[GGA-PBEsol] MoLuN₃ [Cmcm]: unit cell volume (Z = 4) = 254.2 Å³